DFT results

crystal; symmetry; theory; heat of formation [eV/atom]; measured
Hg2Ga(BC4N4)3(CN)4; P3m1; HSE06+D3; 0.4; -
Sr3Ag2Sn7; P2/m; r²SCAN; -0.4; -
CaEu2UO6; P21/c; r²SCAN; -3.5; -
magnesium pyrovanadate (Mg2V2O7); C2/m; r2SCAN+U; -2.7; Mg2V2O7 (triclinic, P-1): formation enthalpy = -2835.9 kJ/mol (298 K)
Li2PdP2O7; Imma; r²SCAN; -2.1; -
Sr2RhInN; P4/mmm; r²SCAN; -0.5; -
MgIrP; P-62m; r²SCAN; -0.7; -
C10H9BrClNO2; P21; r2SCAN+rVV10; -0.2; -